Computed values

Task: estimate the DFT-r2SCAN result for orthorhombic Cr$_5$RhIr$_6$ [Immm].
Answer: mean Bader basin volume (Cr) 9.4 Å³, mean Bader basin volume (Rh) 13.7 Å³ and mean Bader basin volume (Ir) 17.1 Å³

Task: estimate the DFT-r2SCAN result for orthorhombic Hf$_4$FeRu$_3$ [Pmmm].
Answer: mean Bader basin volume (Hf) 13.1 Å³, mean Bader basin volume (Fe) 17.0 Å³ and mean Bader basin volume (Ru) 21.0 Å³

Q: What does DFT-r2SCAN give for orthorhombic Rb$_3$ZnSn$_4$ [Pmmn]?
A: The mean Bader basin volume (Rb) is 32.9 Å³, the mean Bader basin volume (Zn) is 24.6 Å³ and the mean Bader basin volume (Sn) is 46.8 Å³.

Task: estimate the r²SCAN+U result for monoclinic KCr$_5$O$_8$ [C2/m].
Answer: mean Bader basin volume (K) 17.9 Å³, mean Bader basin volume (Cr) 7.8 Å³ and mean Bader basin volume (O) 12.3 Å³

Task: estimate the DFT-r2SCAN result for tetragonal Zr$_2$Ni$_2$Sn [P4$_2$/mnm].
Answer: mean Bader basin volume (Zr) 14.2 Å³, mean Bader basin volume (Ni) 16.6 Å³ and mean Bader basin volume (Sn) 23.6 Å³

Task: estimate the r²SCAN+U result for monoclinic NiSnF$_6$ [C2/m].
Answer: mean Bader basin volume (Ni) 8.7 Å³, mean Bader basin volume (Sn) 9.2 Å³ and mean Bader basin volume (F) 15.1 Å³

Task: estimate the DFT-r2SCAN result for Sr3Ir7Zn2 [R-3m].
Answer: mean Bader basin volume (Sr) 16.1 Å³, mean Bader basin volume (Ir) 20.8 Å³ and mean Bader basin volume (Zn) 12.3 Å³

Task: estimate the DFT-r2SCAN result for tetragonal SrCuAuGe$_2$ [I$\bar{4}$m2].
Answer: mean Bader basin volume (Sr) 18.3 Å³, mean Bader basin volume (Cu) 15.8 Å³, mean Bader basin volume (Au) 24.1 Å³ and mean Bader basin volume (Ge) 20.8 Å³

Q: What does DFT-r2SCAN give for Y2CuInS4 [Cmcm]?
A: The mean Bader basin volume (Y) is 14.5 Å³, the mean Bader basin volume (Cu) is 13.2 Å³, the mean Bader basin volume (In) is 26.7 Å³ and the mean Bader basin volume (S) is 28.3 Å³.

Task: estimate the r²SCAN+U result for monoclinic Fe$_3$TeO$_8$ [P2].
Answer: mean Bader basin volume (Fe) 7.4 Å³, mean Bader basin volume (Te) 8.4 Å³ and mean Bader basin volume (O) 11.8 Å³

Q: What does DFT-r2SCAN give for CeMn4Al8 [I4/mmm]?
A: The mean Bader basin volume (Ce) is 20.4 Å³, the mean Bader basin volume (Mn) is 17.7 Å³ and the mean Bader basin volume (Al) is 14.3 Å³.

Task: estimate the r²SCAN+rVV10 result for cotunnite-type barium bromide chloride.
Answer: mean Bader basin volume (Ba) 27.1 Å³, mean Bader basin volume (Br) 36.0 Å³ and mean Bader basin volume (Cl) 33.9 Å³

Task: estimate the DFT-r2SCAN result for SrCa2SiO [P4/mmm].
Answer: mean Bader basin volume (Sr) 18.7 Å³, mean Bader basin volume (Ca) 14.7 Å³, mean Bader basin volume (Si) 48.2 Å³ and mean Bader basin volume (O) 15.4 Å³

Q: What does DFT-r2SCAN give for Zr6NiZn5 [Immm]?
A: The mean Bader basin volume (Zr) is 16.5 Å³, the mean Bader basin volume (Ni) is 19.9 Å³ and the mean Bader basin volume (Zn) is 19.6 Å³.

Q: What does DFT-r2SCAN give for Sc3ZnN [Cmmm]?
A: The mean Bader basin volume (Sc) is 12.9 Å³, the mean Bader basin volume (Zn) is 32.0 Å³ and the mean Bader basin volume (N) is 14.3 Å³.

Q: What does DFT-r2SCAN give for Sr2Ir3 [Cmce]?
A: The mean Bader basin volume (Sr) is 18.5 Å³ and the mean Bader basin volume (Ir) is 25.6 Å³.

Task: estimate the r²SCAN+rVV10 result for triclinic C$_8$H$_8$Cl$_2$O$_4$S [P$\bar{1}$].
Answer: mean Bader basin volume (C) 7.0 Å³, mean Bader basin volume (H) 5.3 Å³, mean Bader basin volume (O) 16.6 Å³, mean Bader basin volume (S) 25.2 Å³ and mean Bader basin volume (Cl) 30.2 Å³

Task: estimate the DFT-r2SCAN result for tetragonal Nd$_2$MoO$_6$ [I4$_1$/acd].
Answer: mean Bader basin volume (Nd) 16.5 Å³, mean Bader basin volume (Mo) 9.8 Å³ and mean Bader basin volume (O) 14.3 Å³

Q: What does r²SCAN+U+rVV10 give for monoclinic MnGe$_5$Cl$_{12}$ [C2/m]?
A: The mean Bader basin volume (Mn) is 11.4 Å³, the mean Bader basin volume (Ge) is 16.3 Å³ and the mean Bader basin volume (Cl) is 29.5 Å³.

Q: What does DFT-r2SCAN give for tetragonal Zr$_2$InSb$_3$ [P$\bar{4}$m2]?
A: The mean Bader basin volume (Zr) is 16.1 Å³, the mean Bader basin volume (In) is 22.1 Å³ and the mean Bader basin volume (Sb) is 29.9 Å³.

Task: estimate the r²SCAN+U result for RbKUBr6 [P-31c].
Answer: mean Bader basin volume (Rb) 30.6 Å³, mean Bader basin volume (K) 22.8 Å³, mean Bader basin volume (U) 20.2 Å³ and mean Bader basin volume (Br) 45.0 Å³

Task: estimate the DFT-r2SCAN result for orthorhombic Y$_3$Ni$_2$Cu$_9$ [Immm].
Answer: mean Bader basin volume (Y) 14.8 Å³, mean Bader basin volume (Ni) 14.4 Å³ and mean Bader basin volume (Cu) 15.4 Å³

Task: estimate the r²SCAN+U result for trigonal Ni$_2$MnF$_6$ [P$\bar{3}$1m].
Answer: mean Bader basin volume (Ni) 8.7 Å³, mean Bader basin volume (Mn) 10.1 Å³ and mean Bader basin volume (F) 12.9 Å³

Q: What does DFT-r2SCAN give for orthorhombic W$_3$CrB$_3$ [Cmcm]?
A: The mean Bader basin volume (W) is 13.1 Å³, the mean Bader basin volume (Cr) is 9.1 Å³ and the mean Bader basin volume (B) is 8.3 Å³.

Task: estimate the DFT-r2SCAN result for Y3Pd3In2Sn [Amm2].
Answer: mean Bader basin volume (Y) 15.8 Å³, mean Bader basin volume (Pd) 24.9 Å³, mean Bader basin volume (In) 23.8 Å³ and mean Bader basin volume (Sn) 25.4 Å³

Task: estimate the DFT-r2SCAN result for orthorhombic La$_5$MgZn$_6$ [Immm].
Answer: mean Bader basin volume (La) 25.3 Å³, mean Bader basin volume (Mg) 8.2 Å³ and mean Bader basin volume (Zn) 27.5 Å³

Q: What does DFT-r2SCAN give for ZrIrSi2 [Cmcm]?
A: The mean Bader basin volume (Zr) is 14.2 Å³, the mean Bader basin volume (Ir) is 25.2 Å³ and the mean Bader basin volume (Si) is 12.6 Å³.

Q: What does r²SCAN+rVV10 give for La6As5F [C2/m]?
A: The mean Bader basin volume (La) is 23.8 Å³, the mean Bader basin volume (As) is 34.7 Å³ and the mean Bader basin volume (F) is 18.2 Å³.

Q: What does DFT-r2SCAN give for AuCrS4 [P2/m]?
A: The mean Bader basin volume (Au) is 20.9 Å³, the mean Bader basin volume (Cr) is 9.8 Å³ and the mean Bader basin volume (S) is 21.6 Å³.

Task: estimate the DFT-r2SCAN result for orthorhombic Y$_3$Sc$_2$Rh$_3$ [Cmcm].
Answer: mean Bader basin volume (Y) 17.9 Å³, mean Bader basin volume (Sc) 12.2 Å³ and mean Bader basin volume (Rh) 32.9 Å³

Q: What does r²SCAN+U give for trigonal Sr$_3$Fe$_3$SbSi$_2$O$_{14}$ [P321]?
A: The mean Bader basin volume (Sr) is 17.4 Å³, the mean Bader basin volume (Fe) is 8.8 Å³, the mean Bader basin volume (Sb) is 8.8 Å³, the mean Bader basin volume (Si) is 2.9 Å³ and the mean Bader basin volume (O) is 15.5 Å³.

Task: estimate the r²SCAN+rVV10 result for Ba8AuN2 [C2/c].
Answer: mean Bader basin volume (Ba) 56.1 Å³, mean Bader basin volume (Au) 54.7 Å³ and mean Bader basin volume (N) 24.4 Å³